First-principles data

DFT (r2SCAN) run on BaBiO2I (Cmcm) finished: energy above the convex hull = 0.0 meV/atom, E_coh = 4.27 eV atom⁻¹, mass density = 6.56 g/cc, ΔHf (incl. SOC) = -1.937 eV atom⁻¹
DFT (r2SCAN) run on FeRaN3 (Cmcm) finished: energy above the convex hull = 0.0 meV/atom, E_coh = 4.57 eV atom⁻¹, mass density = 6.71 g/cc, ΔHf (incl. SOC) = -0.471 eV atom⁻¹
DFT (r2SCAN) run on BiSnO2F (P21/m) finished: energy above the convex hull = 152 meV/atom, E_coh = 4.09 eV atom⁻¹, mass density = 7.38 g/cc, ΔHf (incl. SOC) = -1.563 eV atom⁻¹
r²SCAN+rVV10 run on Tl3Bi3PaS8 (R-3m) finished: energy above the convex hull = 25 meV/atom, E_coh = 3.84 eV atom⁻¹, mass density = 6.73 g/cc, ΔHf (incl. SOC) = -0.671 eV atom⁻¹
DFT (r2SCAN) run on IrZnSrO5 (C2/c) finished: energy above the convex hull = 29 meV/atom, E_coh = 4.69 eV atom⁻¹, mass density = 6.76 g/cc, ΔHf (incl. SOC) = -1.626 eV atom⁻¹
r²SCAN+rVV10 run on C14H10O2N2Cl2 (P-1) finished: energy above the convex hull = 313 meV/atom, E_coh = 5.12 eV atom⁻¹, mass density = 1.62 g/cc
r²SCAN+rVV10 run on ThCs2Br6 (P-3m1) finished: energy above the convex hull = 0.0 meV/atom, E_coh = 3.95 eV atom⁻¹, mass density = 4.79 g/cc, ΔHf (incl. SOC) = -2.086 eV atom⁻¹
r²SCAN+rVV10 run on HfTlKCl6 (P-31c) finished: energy above the convex hull = 62 meV/atom, E_coh = 4.00 eV atom⁻¹, mass density = 3.73 g/cc, ΔHf (incl. SOC) = -1.996 eV atom⁻¹
r²SCAN+rVV10 run on MgAg2Rb2Br6 (C2/m) finished: energy above the convex hull = 69 meV/atom, E_coh = 2.99 eV atom⁻¹, mass density = 4.32 g/cc
r²SCAN+rVV10 run on C18H11N3O2 (P1) finished: energy above the convex hull = 413 meV/atom, E_coh = 5.32 eV atom⁻¹, mass density = 1.45 g/cc
r²SCAN+U run on PuLiRb2Br5 (Cmc2_1) finished: energy above the convex hull = 0.0 meV/atom, mass density = 4.37 g/cc
DFT (r2SCAN) run on CrTb2N4 (P2_1/m) (remark: 4f levels left out) finished: energy above the convex hull = 47 meV/atom, mass density = 7.55 g/cc
r²SCAN+rVV10 run on ZrF4·3H2O (P-1) finished: energy above the convex hull = 0.0 meV/atom, E_coh = 4.45 eV atom⁻¹, mass density = 2.94 g/cc [measured: density = 2.792 g/cm³ (single crystal)]
r²SCAN+rVV10 run on MgBa2Se3 (Pnma) finished: energy above the convex hull = 0.0 meV/atom, E_coh = 4.49 eV atom⁻¹, mass density = 4.85 g/cc
r²SCAN+U run on ZnFe3P4O14 (P2_1/c) finished: energy above the convex hull = 50 meV/atom, mass density = 4.05 g/cc
r²SCAN+rVV10 run on K12O3SI4 (Im-3m) finished: energy above the convex hull = 36 meV/atom, E_coh = 2.83 eV atom⁻¹, mass density = 2.76 g/cc, ΔHf (incl. SOC) = -1.403 eV atom⁻¹
r²SCAN+U+rVV10 run on KMnCl4 (C2/c) finished: energy above the convex hull = 52 meV/atom, mass density = 2.29 g/cc
r²SCAN+rVV10 run on K2HBr (Pnma) finished: energy above the convex hull = 19 meV/atom, E_coh = 2.54 eV atom⁻¹, mass density = 2.30 g/cc
DFT (r2SCAN) run on indium orthotantalate (Pnc2) finished: energy above the convex hull = 30 meV/atom, E_coh = 6.22 eV atom⁻¹, mass density = 8.23 g/cc, ΔHf (incl. SOC) = -2.598 eV atom⁻¹
r²SCAN+U+rVV10 run on C6H18Mn2O16 (P-1) finished: energy above the convex hull = 49 meV/atom, mass density = 2.09 g/cc
DFT (r2SCAN) run on Zr2CaF10 (C2/c) finished: energy above the convex hull = 36 meV/atom, E_coh = 5.78 eV atom⁻¹, mass density = 3.67 g/cc
r²SCAN+U run on BaSm2CoO5 (Immm) (remark: 4f levels left out) finished: energy above the convex hull = 0.0 meV/atom, mass density = 7.33 g/cc, net magnetic moment excluding 4f moments = 0.00 μB per formula unit
r²SCAN+rVV10 run on Bi2AcRb3Se6 (C2/m) finished: energy above the convex hull = 3 meV/atom, E_coh = 3.61 eV atom⁻¹, mass density = 5.76 g/cc, ΔHf (incl. SOC) = -1.253 eV atom⁻¹
DFT (r2SCAN) run on Na4FeO4 (P-1) finished: energy above the convex hull = 0.0 meV/atom, E_coh = 3.89 eV atom⁻¹, mass density = 2.98 g/cc
DFT (r2SCAN) run on LuTlS2 (R-3m) finished: energy above the convex hull = 0.0 meV/atom, E_coh = 4.76 eV atom⁻¹, mass density = 7.35 g/cc, ΔHf (incl. SOC) = -1.641 eV atom⁻¹
DFT (r2SCAN) run on ZnLuKS3 (Cmcm) finished: energy above the convex hull = 28 meV/atom, E_coh = 4.31 eV atom⁻¹, mass density = 4.36 g/cc
r²SCAN+U+rVV10 run on RbMnSbCl6 (P312) finished: energy above the convex hull = 43 meV/atom, mass density = 2.83 g/cc, ΔHf (incl. SOC) = -1.478 eV atom⁻¹
r²SCAN+rVV10 run on C7H7IO (Pca2_1) finished: energy above the convex hull = 215 meV/atom, E_coh = 4.75 eV atom⁻¹, mass density = 2.15 g/cc, ΔHf (incl. SOC) = -0.089 eV atom⁻¹
r²SCAN+rVV10 run on PdK2Br4Cl2 (C2/m) finished: energy above the convex hull = 3 meV/atom, E_coh = 2.88 eV atom⁻¹, mass density = 3.83 g/cc
r²SCAN+rVV10 run on BiLiFr2I6 (Fm-3m) finished: energy above the convex hull = 18 meV/atom, mass density = 5.49 g/cc, ΔHf (incl. SOC) = -1.155 eV atom⁻¹
r²SCAN+rVV10 run on divanadium pentoxide (Pnma) finished: energy above the convex hull = 26 meV/atom, E_coh = 5.93 eV atom⁻¹, mass density = 3.49 g/cc [measured: V2O5 (Pmmn): cohesive energy = 5.68 eV per atom (atomization enthalpy at 298 K, from measured heats, thermochemical cycle); V2O5 (α, Pmmn): density = 3.4 g/cm³]
DFT (r2SCAN) run on EuKFr2F6 (Fm-3m) finished: energy above the convex hull = 0.0 meV/atom, mass density = 5.65 g/cc, ΔHf (incl. SOC) = -3.363 eV atom⁻¹